Computed values

Crystal	Space group	Case	Theory	Result
CaCuSb	P-6m2	-	r2SCAN meta-GGA	sunlight absorbed by an opaque piece 58 %; daylight through a 10 nm film 19 %; width of hyperbolic range 0.00 eV; mean interband ε2 from 800 to 2500 nm 1.7
BiZr4Te3	Pmmn	-	r2SCAN meta-GGA	shear modulus 28 GPa; Young's modulus 67 GPa
ScMn2B4	Immm	-	r2SCAN meta-GGA	interband ε2 (3 eV) 13; interband ε2 (5 eV) 8.5
Sr2CaAs2	Ibam	at 300 K	r²SCAN+rVV10	lattice thermal conductivity 1.6 W/(m K); isotopically pure lattice thermal conductivity 1.6 W/(m K); lattice thermal conductivity in 100 nm grains 1.3 W/(m K); lattice thermal diffusivity 1.3 mm²/s; isochoric heat capacity 1.26 MJ/(m³ K); heat capacity weighted anharmonic linewidth percent of frequency 2.9